Simulation summary

## Cl3O3Ta2 (space group Cmmm), gap: HSE06, wavelength: 605, thickness: 500
r2SCAN with independent particles and HSE06's gap, at long wavelengths results
long-wavelength refractive index (IPA): 1.94
Δn(ω→0) in the IPA: 0.204

## NbSeSi (space group P4/nmm)
r2SCAN+rVV10 results
elastic modulus c11: 242 GPa
elastic modulus c12: 58.1 GPa
elastic modulus c13: 27.1 GPa
elastic modulus c33: 53.9 GPa
elastic modulus c44: 15.8 GPa
elastic modulus c66: 114 GPa

## CsMo3S3 (space group P6_3/m)
DFT (r2SCAN) results
nearest-neighbour Mo–S distance: 2.49 Å
nearest-neighbour Cs–S distance: 3.63 Å

## AgCd2InS4 (space group Cm)
r2SCAN+rVV10 results
F_vib(50 K): 31 meV/atom
F_vib(100 K): 24 meV/atom
F_vib(200 K): 1 meV/atom
F_vib(298 K): -34 meV/atom
F_vib(600 K): -181 meV/atom
F_vib(1000 K): -435 meV/atom

## cubic TiC(100)/monoclinic Ba3As14(001) interface
r2SCAN+rVV10 results
minimum atom–atom distance between film and substrate: 1.91 Å
interface dipole Δ: -0.180 eV

## amorphous Al50Si39Mg11 oxide
r2SCAN+rVV10 results
remark: a learned potential made the glass
mass density ρ_m: 2.80 g/cm^3

## alpha-NaFeO2-type HfN2Sr
r2SCAN + spin-orbit coupling results
remark: The undoped crystal's own electrons and holes change the coefficient by 10 μV/K or more up to 10¹⁸ per cm³ at 600 K and up to 10¹⁹ at 900 K, and the second set's often at heavier doping and lower temperature too. Those values, of which some even have their sign reversed, hang on the gap, and on giving electrons and holes the same relaxation time. r2SCAN usually makes a gap too narrow. HSE06 gives these bands a gap of 1.13 eV
intrinsic Seebeck coefficient at 300 K: -385 μV/K
intrinsic Seebeck coefficient at 600 K: -255 μV/K
intrinsic Seebeck coefficient at 900 K: -201 μV/K

## Ag2F5Zn (space group Cc)
DFT (r2SCAN) results
crystallographic density D_x: 5.75 g/cm^3